First-principles data

Q: What does DFT-r2SCAN give for CsGa(SeO4)2 [C2/m]?
A: The mean Bader basin volume (Cs) is 36.2 Å³, the mean Bader basin volume (Ga) is 6.8 Å³, the mean Bader basin volume (Se) is 8.3 Å³ and the mean Bader basin volume (O) is 15.8 Å³.